Computed values

PbTi2NbO6 in No. 155 / vdW-DF-C09 / total spin moment per formula unit: 0.00 μB
BaZnB2O5 in No. 5 / r2SCAN+rVV10 / magnetic moment: 0.00 μB per formula unit
VGa3 in Pm-3n / DFT-PBE (remark: not the ground state) / net magnetic moment: 2.11 μB/formula unit
MgPdHg in No. 164 / DFT-r2SCAN / magnetic moment per formula unit: 0.00 μB
Li2HgNiF6 in No. 14 / r2SCAN+U / total magnetic moment: 0.00 μB/formula unit
PdNi5 in No. 187 / DFT-HSE06 (remark: doubtful: the run may have ended in a false, metastable or unconverged electronic or spin state; another spin order may be lower) / magnetic moment per formula unit: 4.53 μB
CsGaAl2As2Te2 in I-4m2 / HSE06+D3 / net moment per formula unit: 0.00 μB
InGaBi2 in No. 122 / r2SCAN+rVV10 / magnetic moment: 0.00 μB per formula unit